Calculated properties

compound	space group	theory	lightness (L*)	CIELAB red-green coordinate a*	b* value	C*_ab
Sr2Au6ZnAl	C2/m, #12	DFT-r2SCAN	83	1	1	2
Sc2Pt3Al	R-3m	DFT-r2SCAN	75	3	-4	5
BaNi2Sn	R-3m	DFT-r2SCAN	75	-2	5	6
Mg4AuIn	Pmmm, #47	DFT-r2SCAN	85	0.00	-5	5
SrRuAs2	P4/nmm, #129	DFT-r2SCAN	77	-6	14	15
BaAu8Bi3	P3m1, #156	DFT-r2SCAN	82	1	2	2
CaRh2Ga2	P4/nmm, #129	DFT-r2SCAN	82	2	3	4
Zr3As2P	Immm, #71	DFT-r2SCAN	70	0.00	-2	2
Y2Cu2Ge3	Cmcm, #63	DFT-r2SCAN	76	-2	-1	2
Y3Ag3Zn8	Immm, #71	DFT-r2SCAN	84	0.00	5	5
BaPdBiSb	Cmcm, #63	r2SCAN+rVV10	72	6	6	9
Ti2Ni9Pd	P4/mmm	DFT-r2SCAN	84	1	-3	3
Ca2AuGe	P21/m, #11	DFT-r2SCAN	78	-1	7	7
ScNiPtGa	P-6m2, #187	DFT-r2SCAN	76	3	7	8
Hf2Ni3AuAl2	P3m1, #156	DFT-r2SCAN	71	-4	-4	5
EuAuP	P63/mmc	DFT-r2SCAN	71	-3	-1	3
MgAu4Zn2Al	R-3m, #166	DFT-r2SCAN	89	0.00	-5	5
Fe2GeSi	P4/mmm	DFT-r2SCAN	77	5	2	5
SrMnIrSi2	I-4m2, #119	DFT-r2SCAN	74	-3	5	6
Ti4MnIr3	I4/mmm, #139	DFT-r2SCAN	81	-4	0.00	4
LaYPdAg	F-43m, #216	DFT-r2SCAN	72	-1	7	7
SnTaTe2	P-6m2, #187	r2SCAN+rVV10	71	4	4	6
LaAl2Ge2	I4/mmm	DFT-r2SCAN	80	-1	-5	5
Y3HfSb5	P63/mcm	r2SCAN+rVV10	78	-1	2	3
AuAs2	C2/c, #15	DFT-r2SCAN	74	-1	-2	2
Ba4O3	R-3m	r2SCAN+rVV10	37	20	-5	21
CoIr5Ga4	P4/mmm, #123	DFT-r2SCAN	76	1	1	2
La2PdPt3In2	P3m1	DFT-r2SCAN	72	6	0.00	6
BaCa2Ag2	I4/mmm	DFT-r2SCAN	88	-1	9	9
Y8SnAs3Te4	R-3m, #166	r2SCAN+rVV10	60	3	-6	7
Y4Ni3Ru	P4/mmm, #123	DFT-r2SCAN	74	2	3	4
NiRu2Ga3	Cmmm, #65	DFT-r2SCAN	75	0.00	2	3